First-principles data

Calculations on intermetallic TbAl3 (space group R-3m) with r2SCAN yield a volume-normalised absorption cross-section of a small spherical particle in water over 400–700 nm of 10 μm²/μm³ and a volume-normalised absorption cross-section of a small spherical particle in water over 700–1350 nm of 4.1 μm²/μm³. Calculations on intermetallic RhZn2Al (space group I4/mmm) with r2SCAN yield a volume-normalised absorption cross-section of a small spherical particle in water over 400–700 nm of 14 μm²/μm³ and a volume-normalised absorption cross-section of a small spherical particle in water over 700–1350 nm of 7.4 μm²/μm³. Calculations on intermetallic LaCoCuAl5 (space group Imm2) with r2SCAN yield a volume-normalised absorption cross-section of a small spherical particle in water over 400–700 nm of 13 μm²/μm³ and a volume-normalised absorption cross-section of a small spherical particle in water over 700–1350 nm of 5.6 μm²/μm³. Calculations on intermetallic VRuRhAl (space group F-43m) with r2SCAN yield a volume-normalised absorption cross-section of a small spherical particle in water over 400–700 nm of 8.0 μm²/μm³ and a volume-normalised absorption cross-section of a small spherical particle in water over 700–1350 nm of 2.6 μm²/μm³. Calculations on barium hafnium antimonide (BaHfSb2) (space group R-3m) with r²SCAN+rVV10 yield a volume-normalised absorption cross-section of a small spherical particle in water over 400–700 nm of 15 μm²/μm³ and a volume-normalised absorption cross-section of a small spherical particle in water over 700–1350 nm of 5.7 μm²/μm³. Calculations on intermetallic Mg4NiCu2 (space group R-3m) with r2SCAN yield a volume-normalised absorption cross-section of a small spherical particle in water over 400–700 nm of 17 μm²/μm³ and a volume-normalised absorption cross-section of a small spherical particle in water over 700–1350 nm of 3.7 μm²/μm³. With r2SCAN, we obtain for intermetallic EuZn13 (space group Fm-3c) a volume-normalised absorption cross-section of a small spherical particle in water over 400–700 nm of 7.9 μm²/μm³ and a volume-normalised absorption cross-section of a small spherical particle in water over 700–1350 nm of 2.8 μm²/μm³. Calculations on scandium palladium germanide (Sc2Pd2Ge) (space group C2/c) with r2SCAN yield a volume-normalised absorption cross-section of a small spherical particle in water over 400–700 nm of 17 μm²/μm³ and a volume-normalised absorption cross-section of a small spherical particle in water over 700–1350 nm of 4.8 μm²/μm³. With r2SCAN, we obtain for ZrNbB2 (space group Amm2) a volume-normalised absorption cross-section of a small spherical particle in water over 400–700 nm of 13 μm²/μm³ and a volume-normalised absorption cross-section of a small spherical particle in water over 700–1350 nm of 4.7 μm²/μm³. Calculations on CsPd2Cl8 (space group P2/m) with r²SCAN+rVV10 yield a volume-normalised absorption cross-section of a small spherical particle in water over 400–700 nm of 34 μm²/μm³ and a volume-normalised absorption cross-section of a small spherical particle in water over 700–1350 nm of 9.3 μm²/μm³. With r2SCAN, we obtain for intermetallic PdPt9Ga2 (space group P4/mmm) a volume-normalised absorption cross-section of a small spherical particle in water over 400–700 nm of 14 μm²/μm³ and a volume-normalised absorption cross-section of a small spherical particle in water over 700–1350 nm of 3.7 μm²/μm³. Calculations on MgFeRh2 (space group P4/mmm) with r2SCAN yield a volume-normalised absorption cross-section of a small spherical particle in water over 400–700 nm of 12 μm²/μm³ and a volume-normalised absorption cross-section of a small spherical particle in water over 700–1350 nm of 4.1 μm²/μm³. With r2SCAN, we obtain for intermetallic Ca2NiCu4Ga3 (space group P-4m2) a volume-normalised absorption cross-section of a small spherical particle in water over 400–700 nm of 26 μm²/μm³ and a volume-normalised absorption cross-section of a small spherical particle in water over 700–1350 nm of 3.5 μm²/μm³. With r2SCAN, we obtain for intermetallic TiNbMoGa (space group P4mm) a volume-normalised absorption cross-section of a small spherical particle in water over 400–700 nm of 9.1 μm²/μm³ and a volume-normalised absorption cross-section of a small spherical particle in water over 700–1350 nm of 3.1 μm²/μm³. With r2SCAN, we obtain for intermetallic Y2Ag3Cd3 (space group R3m) a volume-normalised absorption cross-section of a small spherical particle in water over 400–700 nm of 24 μm²/μm³ and a volume-normalised absorption cross-section of a small spherical particle in water over 700–1350 nm of 6.1 μm²/μm³. Calculations on ordered Sr0.5Ca0.5Sn (space group Pmc21) with r2SCAN yield a volume-normalised absorption cross-section of a small spherical particle in water over 400–700 nm of 12 μm²/μm³ and a volume-normalised absorption cross-section of a small spherical particle in water over 700–1350 nm of 3.9 μm²/μm³. With r2SCAN, we obtain for intermetallic ScPt2Al4 (space group Pnma) a volume-normalised absorption cross-section of a small spherical particle in water over 400–700 nm of 18 μm²/μm³ and a volume-normalised absorption cross-section of a small spherical particle in water over 700–1350 nm of 5.8 μm²/μm³. Calculations on intermetallic MgSn (space group R-3m) with r2SCAN yield a volume-normalised absorption cross-section of a small spherical particle in water over 400–700 nm of 8.0 μm²/μm³ and a volume-normalised absorption cross-section of a small spherical particle in water over 700–1350 nm of 2.4 μm²/μm³. Calculations on silver copper titanium sulfide (AgCu2TiS4) (space group I-42m) with r2SCAN yield a volume-normalised absorption cross-section of a small spherical particle in water over 400–700 nm of 10 μm²/μm³ and a volume-normalised absorption cross-section of a small spherical particle in water over 700–1350 nm of 6.3 μm²/μm³. Calculations on Au1 Si1 Te1 (space group Pnma) with r²SCAN+rVV10 yield a volume-normalised absorption cross-section of a small spherical particle in water over 400–700 nm of 19 μm²/μm³ and a volume-normalised absorption cross-section of a small spherical particle in water over 700–1350 nm of 6.9 μm²/μm³. With r2SCAN, we obtain for intermetallic CaPdAu5 (space group I-4m2) a volume-normalised absorption cross-section of a small spherical particle in water over 400–700 nm of 22 μm²/μm³ and a volume-normalised absorption cross-section of a small spherical particle in water over 700–1350 nm of 4.2 μm²/μm³. Calculations on intermetallic La2Pd6Ga (space group R-3m) with r2SCAN yield a volume-normalised absorption cross-section of a small spherical particle in water over 400–700 nm of 14 μm²/μm³ and a volume-normalised absorption cross-section of a small spherical particle in water over 700–1350 nm of 6.3 μm²/μm³. Calculations on intermetallic Sc5MgPt6 (space group Immm) with r2SCAN yield a volume-normalised absorption cross-section of a small spherical particle in water over 400–700 nm of 35 μm²/μm³ and a volume-normalised absorption cross-section of a small spherical particle in water over 700–1350 nm of 3.7 μm²/μm³. With r2SCAN, we obtain for Mg3Ga11 (space group Immm) a volume-normalised absorption cross-section of a small spherical particle in water over 400–700 nm of 5.1 μm²/μm³ and a volume-normalised absorption cross-section of a small spherical particle in water over 700–1350 nm of 2.0 μm²/μm³.